First-principles data

- Ga3AlO6 (gallium aluminum oxide) in P-1: r²SCAN C24 20.0 GPa, C25 0.2 GPa, C26 0.3 GPa, C34 -11.2 GPa, C35 0.1 GPa, C36 0.1 GPa
- Zr5CuSb3 in P63/mcm: r²SCAN C11 235 GPa, C12 80.8 GPa, C13 61.0 GPa, C33 243 GPa, C44 61.6 GPa
- Rb2ThF6 (rubidium thorium fluoride) in P-62m: r²SCAN C11 70.7 GPa, C12 36.4 GPa, C13 23.3 GPa, C33 125 GPa, C44 15.9 GPa
- AgIn5S8 (silver indium sulfide) in C2: r²SCAN+rVV10 C44 22.5 GPa, C55 7.8 GPa, C66 24.2 GPa, C15 0.7 GPa, C25 0.2 GPa, C35 -0.6 GPa
- Pd3Au2Sb in Cmmm: r²SCAN C44 51.2 GPa, C55 44.8 GPa, C66 15.9 GPa
- Ag2 Sb1 Te2 in P-1: r²SCAN+rVV10 C45 1.1 GPa, C46 -0.2 GPa, C56 -4.4 GPa
- GdCu2Si2 (gadolinium copper silicide) in I4/mmm: r²SCAN C11 224 GPa, C12 53.0 GPa, C13 84.4 GPa, C33 216 GPa, C44 96.3 GPa, C66 68.2 GPa
- Ge3As2P in C2/m: r²SCAN+rVV10 C44 25.3 GPa, C55 22.6 GPa, C66 36.2 GPa, C15 16.3 GPa, C25 8.9 GPa, C35 19.9 GPa